First-principles data

[DFT (PBE)] GeS, sheet, on the lattice of GeSe: electron affinity χ = 3.5 eV
[DFT (r2SCAN)] GaTe, two-dimensional crystal: electron affinity χ = 3.7 eV